Simulation summary

We ran r2SCAN on WB [Cmcm] and found that its conventional cell volume (16 atoms) is 167.2 Å³ and its volume per atom is 10.45 Å³. When Ho2Pt [Pnma] is calculated with PBEsol, the cell volume V is 282.5 Å³, the number of atoms in the cell is 12 and the volume per atom is 23.54 Å³. We ran SCAN on cubic CaSnO3 and found that its unit-cell volume (Z = 1) is 64.61 Å³ and its volume per atom is 12.92 Å³. We ran revPBE+D3 on grossite CaAl4O7 and found that its volume of the conventional unit cell (Z = 4) is 601.4 Å³. When VPtSe2Te2 [P2/m] is calculated with PBE+D3(BJ), the cell volume V (6 atoms) is 135.7 Å³. We ran HSE12 on TiTaNi2Si4 [Pmm2] and found that its volume of the unit cell is 105.8 Å³, its number of formula units Z is 1 and its volume per atom is 13.22 Å³. When CdSbS2Br [C2/m] is calculated with PET-MAD-S 1.6 (machine-learned potential), the unit-cell volume (20 atoms) is 506.8 Å³. We ran r2SCAN on MgLaY [I4mm] and found that its unit cell volume is 190.5 Å³ and its number of atoms in the cell is 6. We ran r2SCAN on MgSnO3 [Pnma] and found that its volume of the unit cell is 219.4 Å³ and its number of atoms in the cell is 20. We ran r2SCAN+rVV10 on ZnTe [R-3m] and found that its unit cell volume (hexagonal axes, Z = 6) is 335.0 Å³. We ran PET-MAD-S 1.6 (machine-learned potential) on HfN [P63/mmc] and found that its volume of the conventional unit cell is 45.98 Å³ and its number of formula units Z is 2. When ScTi2Rh3 [P4/mmm] is calculated with r2SCAN, the unit-cell volume is 92.52 Å³ and the number of atoms in the cell is 6. When Cs3NbO4 [P21/m] is calculated with r2SCAN, the conventional cell volume is 403.5 Å³ and the number of formula units Z is 2. We ran r2SCAN on Y6AgGe2S14 [P1] and found that its cell volume is 487.8 Å³ and its number of formula units Z is 1. When ordered Cs0.5K1.5AuBi [Pm] is calculated with r2SCAN, the volume of the conventional unit cell (8 atoms) is 303.4 Å³. We ran PET-OMAD-S (machine-learned potential) on Li2SbNbO6 [R-3] and found that its unit cell volume (hexagonal axes, 30 atoms) is 316.2 Å³. We ran r2SCAN on Ta6AlSb [Pm-3] and found that its unit-cell volume is 143.2 Å³, its number of atoms in the cell is 8 and its volume per atom is 17.90 Å³. We ran r2SCAN+rVV10 on Li3SbS4 [Pmn21] and found that its volume of the conventional unit cell (Z = 2) is 345.0 Å³ and its volume per atom is 21.56 Å³. When WMoN2 [P3m1] is calculated with MACE-MPA-0 (machine-learned potential), the volume of the unit cell is 47.36 Å³ and the number of formula units Z is 1. We ran r2SCAN on Mg2CoH6 [P63mc] and found that its volume of the conventional unit cell is 131.9 Å³, its number of formula units Z is 2 and its volume per atom is 7.330 Å³. When SrZnIn [C2/m] is calculated with BEEF-vdW, the unit cell volume (12 atoms) is 337.2 Å³ and the volume per atom is 28.10 Å³. When MnPdCu14 [Amm2] is calculated with r2SCAN, the volume of the conventional unit cell (Z = 2) is 381.4 Å³. When Y2InN3 [P4/mmm] is calculated with r2SCAN, the unit-cell volume is 168.8 Å³, the number of atoms in the cell is 12 and the volume per atom is 14.07 Å³. When Li2CS3 [P21/m] is calculated with r2SCAN+D3(BJ), the unit-cell volume is 230.7 Å³, the number of formula units Z is 2 and the volume per atom is 19.23 Å³.